DFT results

r2SCAN with hybrid band edges gives the GaN–a-Nb0.8Al0.2O2.3 interface (remark: a learned potential made the glass) a hole barrier height of 1.45 eV.

r2SCAN with HSE06 band edges gives crystalline MoNbC2 on amorphous HfO2 with 2 O/nm² between them (remark: a learned potential made the glass; doubtful) a φ_Bp of 2.757 eV.